Calculated properties

formula & space group & functional & remark & direct-transition absorption onset at α = 1 × 10⁴ cm⁻¹ [eV] & theoretical absorption onset energy minus bandgap [eV] & direct-transition absorption onset at α = 10 × 10⁴ cm⁻¹ [eV] & linear absorption coefficient (direct transitions, 589 nm) [per μm] & η_max of an ideal 0.5 μm thick solar cell (direct transitions only) [%] \\
\hline
MnSn2Cl6 & P4_2/mnm & r2SCAN+U+rVV10 shifted to the HSE06 gap & - & 3.79 & 0.32 & 3.93 & 0.00 & 0.4 \\
Na3FeO3 & P21/c & r2SCAN+U shifted to the HSE06 gap & - & 3.90 & 0.12 & 4.44 & 0.00 & 0.1 \\
Zn2P2S7 & C2 & r2SCAN shifted to the HSE06 gap & - & 3.69 & 0.28 & 4.10 & 0.00 & 0.6 \\
K4HfS4 & P-1 & r2SCAN+rVV10 shifted to the HSE06 gap & - & 4.47 & 0.35 & 4.61 & 0.00 & 0.0 \\
Rb3KCaCl6 & R-3c & r2SCAN+rVV10 shifted to the HSE06 gap & - & 6.59 & 0.03 & 7.42 & 0.00 & 0.0 \\
RbK3Mn2F12 & P-4m2 & r2SCAN+U shifted to the HSE06 gap & - & 6.04 & 0.26 & 6.63 & 0.00 & 0.0 \\
PbFCl-type SrClF & - & r2SCAN shifted to the HSE06 gap & - & 7.89 & 0.52 & 8.31 & 0.00 & 0.0 \\
Li2AgScI6 & R3 & r2SCAN+rVV10 shifted to the HSE06 gap & - & 3.11 & 0.03 & 3.24 & 0.00 & 3.3 \\
Sr6Lu2Al4O15 & C2 & r2SCAN shifted to the HSE06 gap & - & 5.84 & 0.13 & 6.92 & 0.00 & 0.0 \\
Ge2O3 & R-3 & r2SCAN+rVV10 shifted to the HSE06 gap & - & 4.61 & 0.72 & 4.65 & 0.00 & 0.0 \\
Na3ErCl6 & P2_1/c & r2SCAN+rVV10 shifted to the HSE06 gap & 4f levels left out & 6.91 & 0.11 & 6.97 & 0.00 & 0.0 \\
SrZr(AsO4)2 & P-3m1 & r2SCAN shifted to the HSE06 gap & - & 6.17 & 0.82 & 6.60 & 0.00 & 0.0 \\